DFT results

| crystal | symmetry | functional | result |
|---|---|---|---|
| rhombohedral CdMgSn2O6 | R3, no. 146 | MACE-MPA-0 (machine-learned potential) | unit-cell volume (hexagonal axes, 30 atoms) 375.3 Å³ |
| tetragonal In2ZnSiTe4 | I-42m, no. 121 | PBEsol | volume of the unit cell (Z = 2) 449.4 Å³; volume per atom 28.09 Å³ |